Calculated properties

Within r²SCAN, CuGeSiP3 (No. 8) is found to have a lowest optical phonon at the zone centre (negative if imaginary) of 89.01 cm⁻¹, a mean lattice thermal conductivity at 300 K of 29.86 W/(m K) and a mean lattice thermal conductivity at 300 K with a single isotope of each element of 30.69 W/(m K).
Ir3In2Al (P4/mmm) (+1.2% biaxial strain in the (001) plane) was studied in HSE, where its lowest optical phonon at the zone centre (negative if imaginary) equals 64.57 cm⁻¹.
Within GGA-PBEsol, Mg3V2O8 (Cmce) (+0.5% biaxial strain in the (001) plane) is found to have a lowest optical phonon at the zone centre (negative if imaginary) of 136.6 cm⁻¹, a mean electronic relative permittivity of 3.790 and a long-wavelength refractive index (mean over directions) of 1.947.
Within Stillinger-Weber (force field), Hg5S4Se (No. 8) is found to have a lowest optical phonon at the zone centre (negative if imaginary) of 53.04 cm⁻¹.
Within SevenNet-l3i5 (machine-learned potential), FeCuN (No. 129) (at 8 GPa) is found to have a lowest optical phonon at the zone centre (negative if imaginary) of 69.12 cm⁻¹.
CdZrSeO6 (No. 149) (on the lattice of CdTiSeO6) was studied in r²SCAN, where its lowest optical phonon at the zone centre (negative if imaginary) equals -100.8 cm⁻¹.
Within GGA-PBEsol, KNaLiAs (R3m) is found to have a lowest optical phonon at the zone centre (negative if imaginary) of 87.41 cm⁻¹.
Mg2CdHgSe4 (Pm) was studied in SevenNet-0 (machine-learned potential), where its lowest optical phonon at the zone centre (negative if imaginary) equals 26.61 cm⁻¹.
Within GGA-PBEsol, MgPd2Zn3 (No. 191) is found to have a lowest optical phonon at the zone centre (negative if imaginary) of 25.18 cm⁻¹, a resistivity from phonons at 300 K (in the basal plane) of 13.86 μΩ cm, a resistivity from phonons at 300 K (along c) of 5.671 μΩ cm, an electron-phonon coupling constant λ of 0.362 and an electrons' mean free path at 300 K of 12.98 nm.
K2NiF4-type Ca2SiO4 (No. 139) (+0.8% uniaxial strain along [110]) was studied in GGA-PBEsol, where its lowest optical phonon at the zone centre (negative if imaginary) equals 186.5 cm⁻¹, its mean electronic relative permittivity equals 3.798 and its long-wavelength refractive index (mean over directions) equals 1.949. In the lab, unstrained Ca2SiO4 (larnite) shows a refractive index of 1.715 (at 589 nm, single tabulated value).
B2Ga2Al3Sb7 (R3m) was studied in PET-OMat-S (machine-learned potential), where its lowest optical phonon at the zone centre (negative if imaginary) equals 27.37 cm⁻¹.
Within SOGGA, Mg3Lu (No. 225) is found to have a lowest optical phonon at the zone centre (negative if imaginary) of 158.6 cm⁻¹.